r2SCAN+U predicts that CrMn$_2$K$_2$O$_6$ (space group C2) has a hole mass (at 4° from [10−1]) of 2.2 m_e, a hole mass (at 8° from [101]) of 19 m_e and a hole mass (along b) of 24 m_e. r2SCAN+U gives Co$_5$Ba$_5$O$_{14}$ (space group C2) a hole mass (along b) of 1.5 m_e and a hole mass (along a) of 10 m_e. r2SCAN gives Cr$_5$CsS$_8$ (space group C2/m) a hole mass (at 14° from [10−1]) of 0.72 m_e and a hole mass (along b) of 4.3 m_e. r2SCAN+U predicts that Y2NiPdO6 (space group P21/c) has a hole mass (at 14° from c) of 1.7 m_e, a hole mass (along b) of 2.8 m_e and a hole mass (at 14° from the normal to the bc plane) of 4.2 m_e. r2SCAN+rVV10 predicts that Sn$_2$AgYSe$_4$ (space group P2/m) has a hole mass (at 3° from the normal to the ab plane) of 0.27 m_e, a hole mass (along b) of 0.35 m_e and a hole mass (at 3° from a) of 0.53 m_e. r2SCAN gives TlNp(SO4)2 (space group C2/m) a hole mass (at 2° from a) of 22 m_e, a hole mass (along b) of 26 m_e and a hole mass (at 2° from the normal to the ab plane) of 50 m_e. r2SCAN+rVV10 predicts that SnTlCsCl$_6$ (space group P312) has a hole mass (in the ab plane) of 6.4 m_e and a hole mass (along c) of 11 m_e. r2SCAN+rVV10 predicts that RbCd3Br7 (space group C2/m) has a hole mass (along b) of 0.79 m_e, a hole mass (at 9° from [101]) of 1.3 m_e and a hole mass (at 23° from the normal to the ab plane) of 4.7 m_e. r2SCAN+rVV10 predicts that Na$_{10}$Se$_4$S (space group I4/m) has a hole mass (in the ab plane) of 3.0 m_e and a hole mass (along c) of 2.8 m_e. r2SCAN+rVV10 predicts that Zn$_4$MgTe$_5$ (space group P3m1) has a hole mass (in the ab plane) of 0.64 m_e. r2SCAN+rVV10 gives C$_4$N$_5$S$_3$ (space group P-1) a hole mass (at 4° from [110]) of 2.2 m_e, a hole mass (at 27° from [1−11]) of 11 m_e and a hole mass (at 9° from [10−1]) of 18 m_e. r2SCAN predicts that BaTaP$_2$O$_8$ (space group C2/m) has a hole mass (along b) of 5.0 m_e. r2SCAN+rVV10 gives InBiS (space group Pnma) a hole mass (along b) of 0.12 m_e, a hole mass (along c) of 1.5 m_e and a hole mass (along a) of 43 m_e. r2SCAN gives PuNiBaS$_4$ (space group P-1) a hole mass (at 16° from the normal to the bc plane) of 7.5 m_e, a hole mass (at 15° from b) of 12 m_e and a hole mass (at 5° from the normal to the ab plane) of 42 m_e. r2SCAN+U predicts that RaLuFe4O7 (space group P1) has a hole mass (at 16° from a) of 16 m_e, a hole mass (at 20° from the normal to the ab plane) of 35 m_e and a hole mass (at 21° from the normal to the ac plane) of 38 m_e. r2SCAN predicts that CaZr(PO4)2 (space group Pnma) has a hole mass (along b) of 1.4 m_e, a hole mass (along a) of 5.1 m_e and a hole mass (along c) of 20 m_e.